tetragonal Ba₄Mg [I4/mmm]; r²SCAN; number of electrons in occupied 5p states per Ba atom: 6.0; mean energy of the filled barium 5p states measured from the Fermi level: -14.77 eV
FeRh4Ga3 [P4/mmm]; r²SCAN; average Bader charge of Fe: 0.76 e; average Bader charge of Rh: -0.67 e; average Bader charge of Ga: 0.64 e
rhombohedral Y₄RuCu₂In [R3̄m]; r²SCAN; bulk modulus B: 80 GPa
tetragonal PtCu₃ [I4/mmm]; r²SCAN; L* value: 83; CIE a*: 0.00; CIELAB b*: 5; CIELAB chroma: 5
rhombohedral ZnGa₄As₄S [R3m], valence-band holes; r2SCAN with spin–orbit coupling (remark: The undoped crystal's own electrons and holes change the coefficient by 10 μV/K or more up to 10¹⁸ per cm³ at 900 K, and the second set's often at heavier doping and lower temperature too. Those values hang on the gap, and on giving electrons and holes the same relaxation time. r2SCAN usually makes a gap too narrow. HSE06 gives these bands a gap of 1.32 eV); Seebeck coefficient at 900 K and a carrier concentration of 1e+18 cm⁻³: 550 uV/K; Seebeck coefficient at 900 K and a carrier concentration of 1e+19 cm⁻³: 366 uV/K; Seebeck coefficient at 900 K and a carrier concentration of 1e+20 cm⁻³: 195 uV/K; Seebeck coefficient at 900 K and a carrier concentration of 1e+21 cm⁻³: 83 uV/K
Sc2SeS2 [Immm]; r2SCAN's bands fitted to HSE06's (with spin-orbit coupling); bandgap of the input band structure (HSE06 with SOC): 2.08 eV
tetragonal K₄InBr₅ [I4/m]; GAM; reciprocal of the direction-averaged inverse hole effective mass: 0.787 m_0
Cu2S [Cmc21]; HSE06; theoretical direct band gap: 2.15 eV [experimental value: Cu2S (γ (chalcocite), P21/c): smallest direct gap 1.83 eV (film, 300 K, transmission and reflection)]
C12H8Br2FeN4 [Pnnm]; r2SCAN+rVV10; energy above the convex hull: 290 meV atom⁻¹; cohesive energy: 5.11 eV/atom; crystal density: 2.06 g/cm^3
Na4Ag2AsP [Amm2]; r²SCAN; √⟨u²⟩ per Cartesian component for Na at 298 K: 0.159 Å; √⟨u²⟩ per Cartesian component for Ag at 298 K: 0.124 Å; √⟨u²⟩ per Cartesian component for As at 298 K: 0.115 Å; √⟨u²⟩ per Cartesian component for P at 298 K: 0.118 Å
triclinic Hf₆RuN [P1̄]; r²SCAN; average Bader charge of Hf: 0.75 e; average Bader charge of Ru: -2.50 e; average Bader charge of N: -1.98 e
InSnCu2 [P-6m2], 3 + 3 superlattice; HSE06; volume per atom: 19 Å³/atom